Crystal & Case & Theory & Total spin moment m$_s$ of the cell [μ_B] & Largest local spin magnetic moment μ$_{spin}$ [μ_B] \\
\hline
α-nickel(II) molybdate & Fe$_{Ni}$ defect (site 2 of 2), 1 in 4 & DFT-r2SCAN & 10 & 3.569 \\